At the r2SCAN level, orthorhombic Y₂AgSn (#38) shows an energy above the ground-state hull of 68 meV atom⁻¹, a cohesive energy Ec of 4.19 eV/atom, a DOS at EF of 0.50 per eV per atom, a bare linear specific-heat coefficient γb of 4.72 mJ/(mol K²), a density of 6.31 g cm⁻³ and a DFT+SOC formation energy of -0.603 eV/atom. At the PBEsol+DMFT level, orthorhombic CrSi₂ (#70) shows an electronic specific heat coefficient of 0.282 mJ/(mol K²). According to r2SCAN, orthorhombic ZrNb₂Mo₂ (#63) has an energy above the ground-state hull of 86 meV atom⁻¹, a cohesive energy Ec of 5.98 eV/atom, a DOS at EF of 1.07 per eV per atom, a bare linear specific-heat coefficient γb of 12.60 mJ/(mol K²) and a density of 8.77 g cm⁻³. At the PBEsol+DMFT level, tetragonal Cr₂As (#129) shows an electronic specific heat coefficient of 17.871 mJ/(mol K²). At the PBEsol+DMFT level, B2 MoW (Pm-3m) shows an electronic specific heat coefficient of 2.906 mJ/(mol K²). According to r2SCAN, orthorhombic Ta₃W (#71) has an energy above the ground-state hull of 0.0 meV atom⁻¹, a cohesive energy Ec of 8.02 eV/atom, a DOS at EF of 0.86 per eV per atom, a bare linear specific-heat coefficient γb of 8.08 mJ/(mol K²), a density of 17.3 g cm⁻³ and a DFT+SOC formation energy of -0.062 eV/atom. At the PBEsol+DMFT level, orthorhombic VS(010) surface (#62) (6.3 Å slab) shows an electronic specific heat coefficient of 11.204 mJ/(mol K²). At the r2SCAN level, orthorhombic ordered Al₀.₇₅In₀.₂₅P₀.₅As₀.₅ (#25) shows a lowest ω_opt(Γ) (< 0 if imaginary) of 69.02 cm-1, an average linear CTE at room temperature of 4.048 ×10⁻⁶ K⁻¹, a mode-averaged Grüneisen parameter at room temperature of 0.601, a constant-pressure heat capacity at room temperature of 43.60 J/(mol K) and an entropy (298.15 K) of 52.50 J/(mol K).